Simulation summary

rVV10 gives triclinic C12H4Sb2Se2 in P-1 a density of states N(E) averaged over approximately EF ± 0.4 eV of 0.123 states/eV per atom.

DFT (LDA) predicts that monoclinic C3 Ta2 Ti2 in C2/m has a density of states N(E) averaged over approximately EF ± 0.4 eV of 0.375 states/eV per atom.

DFT-PBEsol predicts that hexagonal Fe1 Pd12 Ti3 in P-6m2 has a density of states N(E) averaged over approximately EF ± 0.4 eV of 0.577 states/eV per atom, a spin polarization around the Fermi energy of -16.47 % and a maximum atom-resolved spin moment of 3.453 μB.

MS1 gives a substitutional Mo impurity at the Sc site in AlB2-type ScB2 (1 in 18) a density of states N(E) averaged over approximately EF ± 0.4 eV of 0.248 states/eV per atom.